First-principles data

MoSi2C3 (Imm2) was studied in PET-OMat-S (machine-learned potential), where its volume of the conventional unit cell equals 135.9 Å³ and its number of atoms in the cell equals 12.
Within r²SCAN+rVV10, Sr2Cu2CoO2S2 (I4/mmm) is found to have a volume of the conventional unit cell (Z = 2) of 275.6 Å³ and a volume per atom of 15.31 Å³.
Within LAK, Na2MgCl4 (Cmmm) is found to have a volume of the conventional unit cell (14 atoms) of 326.4 Å³.
Within HSE, TaNb2Si6 (C222) is found to have a volume of the conventional unit cell of 259.4 Å³, a number of atoms in the cell of 18 and a volume per atom of 14.41 Å³.